We ran HSE06 + spin-orbit coupling on electrons in Ag₂CdGeTe₃Se (space group Cm, #8) and found that its highest power factor over relaxation time (300 K) is 3.2 ×10¹⁰ W/(m K² s), its highest power factor over relaxation time (600 K) is 11 ×10¹⁰ W/(m K² s) and its highest power factor over relaxation time (900 K) is 21 ×10¹⁰ W/(m K² s).

We ran r2SCAN meta-GGA on YbZnIn (space group P63/mmc) and found that its absorption of a small sphere in water (400 to 700 nm) is 24 μm²/μm³ and its absorption of a small sphere in water (700 to 1350 nm) is 4.7 μm²/μm³.

We ran r2SCAN meta-GGA on RbBF₄ (space group Pnma, #62) and found that its energy above hull is 0.0 meV/atom, its cohesive energy is 5.00 eV/atom and its density is 3.15 g/cm³.

We ran r2SCAN+U on Sr3CoSb2O9 (space group C2/m) and found that its computed band gap is 1.63 eV.

When Cs₂SrMgBi₂ (space group P-4m2, #115) is calculated with r2SCAN meta-GGA (remark: without LO-TO splitting), the top optical phonon is 177 cm-1.

We ran r2SCAN meta-GGA on Sr₅MgAg₂ (space group I4/mcm, #140) and found that its states at the Fermi level per eV per atom of its element (Sr 4d) is 0.76 and its states at the Fermi level per eV per atom of its element (Ag 4d) is 0.022.

We ran r2SCAN meta-GGA on a F–La defect pair (F_O–La_Al) in alpha-Al₂O₃ (space group R-3c, #167) and found that its transition level above valence band (+2/+1) is -0.10 eV and its transition level above valence band (+1/-1) is 6.17 eV.

We ran DFT (PBEsol) on Sc₆Cu₂ZnAg₃ (space group I4mm, #107) and found that its lowest optical phonon at the zone centre (negative if imaginary) is 27.43 cm⁻¹.

When KRbLaYTe₄ (space group P2/m, #10) (+1.6% biaxial strain in the (001) plane) is calculated with HSE06 hybrid DFT, the computed band gap is 2.24 eV.

We ran DFT (PBEsol) on Sc₈Zr₂ZnIn (space group I4/mmm, #139) and found that its computed band gap is 0.00 eV.

We ran r2SCAN+U+rVV10 on MnICl3 (space group P21/c) and found that its states at Fermi level with spin-orbit coupling is 0.37 per eV per atom.

We ran r2SCAN+rVV10 on La₄ZnSe₂S (space group P2/m, #10) and found that its interband ε2 (3 eV) is 3.4 and its interband ε2 (5 eV) is 6.0.

We ran HSE06 hybrid DFT on BaTa₃O₈ (space group C2/m, #12) and found that its density of states within about 0.4 eV of the Fermi level is 0.210 states/eV per atom.

We ran HSE06 hybrid DFT on Hf₂ZrSiC₄ (space group P3m1, #156) (P3m1 order with 40% unlike pairs) and found that its computed band gap is 1.76 eV.

When C₁₃H₁₈BrClO₃ (space group P2₁, #4) is calculated with r2SCAN+rVV10, the energy above hull is 161 meV/atom, the cohesive energy is 4.54 eV/atom and the density is 1.68 g/cm³.

We ran HSE06 hybrid DFT on YCuMnTe3 (space group Cmcm) and found that its computed least direct gap is 0.80 eV.